Calculated properties

r²SCAN predicts that CaMg3Ag2 [P63/mmc] has a field gradient Vzz (Ca) of -0.95 ×10²¹ V/m², a field gradient's asymmetry (Ca) of 0.00, a quadrupole coupling size (Ca) of 0.934 MHz, a highest NQR line (Ca) of 0.200 MHz, a field gradient Vzz (Ag) of 3.10 ×10²¹ V/m² and a field gradient's asymmetry (Ag) of 0.00.

r2SCAN+rVV10 gives the monoclinic RbVP<sub>2</sub>S<sub>7</sub> (10-1) surface [C2, #5] (P-terminated, with S beneath) a surface energy of 0.49 J/m².

r²SCAN predicts that SmAlGe [I41md] has a quadrupole coupling size (Ge) of 8.80 MHz and a highest NQR line (Ge) of 1.45 MHz.

r²SCAN predicts that tetragonal Ta<sub>2</sub>Nb<sub>5</sub>Ga [I4/mmm, #139] has a states at the Fermi level per eV per atom of its element (Ta 5d) of 0.97, a states at the Fermi level per eV per atom of its element (Nb 4d) of 1.19, a states at the Fermi level per eV per atom of its element (Ga 4s) of 0.094 and a states at the Fermi level per eV per atom of its element (Ga 4p) of 0.39.

r2SCAN+rVV10 shifted to the HSE06 gap gives monoclinic BaSn<sub>5</sub>Te<sub>6</sub> [C2/m, #12] a refractive index at long wavelengths of 5.04, an electronic permittivity of 25.4, a refractive index at 589 nm of 5.16, a birefringence at long wavelengths of 0.128, a birefringence at 589 nm of 1.486 and an onset of direct absorption at 1 per μm of 0.94 eV.

PBEsol gives monoclinic SrSF<sub>6</sub> [C2, #5] a volume of 14.7 Å³ per atom.

r²SCAN gives the rhombohedral Pd<sub>2</sub>Ni<sub>2</sub>Zn<sub>3</sub> (001) surface [R-3m, #166] (t<sub>film</sub> = 12.0 Å) a work function of 4.62 eV.

HSE06 predicts that W2RuPt9 [P4/mmm] has a calculated band gap of 0.00 eV.

r2SCAN+rVV10 shifted to the HSE06 gap predicts that monoclinic ordered Sn<sub>0.5</sub>Ge<sub>0.5</sub>I<sub>2</sub> [P2/m, #10] has a refractive index at long wavelengths of 2.71, an electronic permittivity of 7.35, a refractive index at 589 nm of 3.03, a birefringence at long wavelengths of 0.111, a birefringence at 589 nm of 0.181 and an onset of direct absorption at 1 per μm of 2.63 eV.

HSE06 predicts that monoclinic La<sub>2</sub>GaAl<sub>2</sub>Si<sub>3</sub> [Pm, #6] has a calculated band gap of 0.00 eV.

r²SCAN gives tetragonal YCu<sub>4</sub>Au<sub>8</sub> [I4/mmm, #139] an interband ε2 (3 eV) of 11 and an interband ε2 (5 eV) of 4.9.

r²SCAN gives PdPt6Sb [P4/mmm] an electrons per atom (filled shells, Pd 4d) of 9.3, a band centre from the Fermi level (filled shells, Pd 4d) of -2.57 eV, an electrons per atom (filled shells, Pt 5d) of 9.0, a band centre from the Fermi level (filled shells, Pt 5d) of -3.30 eV, an electrons per atom (filled shells, Sb 5s) of 1.6 and a band centre from the Fermi level (filled shells, Sb 5s) of -10.48 eV.

r2SCAN+rVV10 predicts that K7US6 [R3] has an energy above hull of 53 meV/atom, a cohesive energy of 3.64 eV/atom, a density of 2.75 g/cm³ and a formation energy with spin-orbit coupling of -1.433 eV/atom.

PET-OMAD-S (machine-learned potential) predicts that rhombohedral CsLiInBi [R3m, #160] has an elastic constant C44 of 10.21 GPa, a Poisson's ratio (Hill average) of 0.242, a longitudinal speed of sound in a polycrystal of 2.336 km/s, a transverse speed of sound in a polycrystal of 1.363 km/s and an elastic Debye temperature of 136.6 K.

r2SCAN+U predicts that Ba3CoScO6 [R-3c] has a highest phonon frequency of 591 cm-1, a highest longitudinal phonon frequency at gamma of 591 cm-1, a mean phonon frequency of 295 cm-1, a Debye temperature of the mean phonon frequency of 565 K, a widest phonon gap of 0 cm-1 and a zero point energy of 54.8 meV/atom.

HSE06 gives rhombohedral antimony triselenide (Sb<sub>2</sub>Se<sub>3</sub>) [R-3m, #166] a calculated layer band gap of 1.00 eV.

r2SCAN with HSE06 band edges predicts that Mn at the Ca position (Mn<sub>Ca</sub>) in cubic calcium nitride fluoride (Ca<sub>2</sub>NF) [Fd-3m, #227] has a unpaired electrons (charge +3) of 0.00, a unpaired electrons (charge +2) of 3, a unpaired electrons (charge -1) of 4, a unpaired electrons (charge -2) of 5 and a unpaired electrons (charge -3) of 4.

r2SCAN + SOC gives holes in the valence band of tetragonal Sc<sub>2</sub>MoO<sub>6</sub> [P4<sub>2</sub>/mnm, #136] a Seebeck coefficient at 300 K (doping 1e+18 per cm³) of 591 μV/K, a Seebeck coefficient at 300 K (doping 1e+19 per cm³) of 394 μV/K, a Seebeck coefficient at 300 K (doping 1e+20 per cm³) of 204 μV/K and a Seebeck coefficient at 300 K (doping 1e+21 per cm³) of 59 μV/K.

r2SCAN+rVV10 shifted to the HSE06 gap gives monoclinic C<sub>8</sub>H<sub>14</sub>N<sub>2</sub>O<sub>5</sub> [Cc, #9] an onset of direct absorption at 1 per μm of 5.88 eV, a calculated onset above band gap of 0.08 eV, an onset of direct absorption at 10 per μm of 7.17 eV, a direct absorption at 589 nm of 0.00 per μm and an efficiency of an ideal solar cell 0.5 μm thick by direct absorption of 0.0 %.

r²SCAN predicts that cubic ordered GaAs<sub>0.75</sub>P<sub>0.25</sub> [P-43m, #215] (remark: signs depend on the cell's orientation) has an ions' part of the Pockels coefficient (r41) of -0.81 pm/V.

HSE06 on a learned potential's paths gives Na vacancy hopping in monoclinic sodium selenite (Na<sub>2</sub>SeO<sub>3</sub>) [P2<sub>1</sub>/c, #14] (ion charge: 1, path: the easiest) a migration barrier of 0.46 eV.

r2SCAN+rVV10 predicts that the (33-1) surface of Cd2ZnTe3 [Cc] (ending in Cd2ZnTe3 over Cd2ZnTe3, from the bulk band edges) has a surface ionization energy of 5.48 eV.

r²SCAN predicts that rhombohedral CuAl<sub>2</sub>Cr<sub>3</sub>S<sub>8</sub> [R3m, #160] has a field gradient Vzz (Cu) of -0.29 ×10²¹ V/m², a field gradient's asymmetry (Cu) of 0.45, a quadrupole coupling size (Cu) of 1.53 MHz, a highest NQR line (Cu) of 0.788 MHz, a field gradient Vzz (Cr) of 0.43 ×10²¹ V/m² and a field gradient's asymmetry (Cr) of 0.95.

HSE06 predicts that Mg on Tm's site in RbTmP4O12 [P21/c] (remark: further charges may be stable; 4f levels left out) has a transition level above valence band (0/-1) of 1.14 eV and a transition level below conduction band (0/-1) of 6.44 eV.